First-principles data

LiScPd2 [P4/mmm]
functional: r2SCAN meta-GGA
plasma frequency: 5.15 eV
root-mean-square Fermi velocity: 7.04 ×10⁵ m/s
ρ·λ: 14.0 ×10⁻¹⁶ Ω m²
smallest principal plasma frequency: 4.85 eV
largest intraband plasma frequency: 5.72 eV
electrical resistivity times electron mean free path (ρ·λ) for transport along the best axis: 10.8 ×10⁻¹⁶ Ω m²

Pt4Sr2Ge3P [P-4m2, tetragonal]
functional: r2SCAN meta-GGA
strontium electric field gradient (Vzz): 0.79 ×10²¹ V/m²
EFG asymmetry (Sr): 0.72
Sr NQCC (absolute value): 5.80 MHz
highest zero-field quadrupole resonance frequency of the Sr nuclei: 0.924 MHz
phosphorus electric field gradient (Vzz): -3.77 ×10²¹ V/m²
EFG asymmetry (P): 0.00

Hf7AlC2N2 [Pmm2], +3% biaxial strain in the (001) plane
functional: LAK
calculated band gap: 0.00 eV

tetragonal TaAs(001)/cubic CoSi(100)
functional: r2SCAN+rVV10
shortest interatomic distance across the interface: 2.30 angstrom
Φ(TaAs) − Φ(CoSi): -0.228 eV

Pb2TiCaO6 [P4mm, tetragonal], +1.5% (001) biaxial strain
functional: DFT (PBEsol)
me*: 0.35 m_e

TaSnTe2 [P-6m2, hexagonal]
functional: r2SCAN+rVV10
unscreened free-electron (Drude) plasma energy: 3.50 eV
minimum Drude plasma frequency over polarization directions: 1.84 eV
lowest plasmon energy: 17.55 eV
opaque-surface solar absorptance α_sol: 53 %
light transmittance τv of a 10 nm layer: 35 %
width of the photon-energy range with hyperbolic dispersion: 0.14 eV

InPdF5 [P21/c, monoclinic]
functional: r2SCAN meta-GGA
mass density: 6.00 g/cm³
decomposition energy ΔEd (compound minus competing phases): 46 meV per atom
cohesive energy Ec: 3.72 eV per atom

Ti2CsBr7 [P21/m, monoclinic]
functional: r2SCAN+U+rVV10
E above hull: 0.0 meV per atom
mass density: 4.23 g/cm³